| Formula | Space group | Functional | Remark | Result |
|---|---|---|---|---|
| trigonal SnK2P2S6 | P-3 | r2SCAN+rVV10 | - | unit cell volume (Z = 1) 266.2 Å³; volume per atom 24.20 Å³ |
| hexagonal Sr4Zn2AlSi5 (strontium zinc aluminum silicide) | P-6m2 | r2SCAN meta-GGA | - | volume of the conventional unit cell (12 atoms) 287.8 Å³ |
| tetragonal CuYBC | P4/nmm | r2SCAN meta-GGA | - | volume of the unit cell 100.8 Å³; number of formula units Z 2; volume per atom 12.60 Å³ |
| cubic HfTiPd6 intermetallic | Fm-3m | r2SCAN meta-GGA | - | unit cell volume 491.5 Å³; number of atoms in the cell 32 |
| Ag3InAl6 | P-3m1 | SevenNet-l3i5 (machine-learned potential) | doubtful: it relaxed to a cell whose proportions differ from the given one's by over 8% | unit cell volume 180.1 Å³; number of formula units Z 1 |
| FeB-type ZrGe | - | SOGGA | - | unit cell volume 145.5 Å³; number of atoms in the cell 8 |
| trigonal BeSc3B3S | P3m1 | r2SCAN meta-GGA | - | cell volume V 100.1 Å³; number of atoms in the cell 8 |
| Zr2ZnSb3 | P-4m2 | r2SCAN meta-GGA | - | conventional cell volume (6 atoms) 135.5 Å³ |
| monoclinic BaTaO2 (barium tantalum oxide) | C2/m | r2SCAN meta-GGA | - | cell volume V (Z = 2) 117.8 Å³; volume per atom 14.72 Å³ |
| NaCl-type BiSc | - | PET-OMAD-S (machine-learned potential) | - | unit cell volume 209.2 Å³; number of atoms in the cell 8; volume per atom 26.15 Å³ |
| tetragonal SnCa6GeO2 | P4/mmm | PBE+D3(BJ) | - | unit-cell volume 211.3 Å³; number of atoms in the cell 10 |
| rhombohedral TlBiS2 (thallium bismuth sulfide) | R-3m | HSE06+D3 | - | conventional cell volume (hexagonal axes) 310.1 Å³; number of formula units Z 3; volume per atom 25.84 Å³ |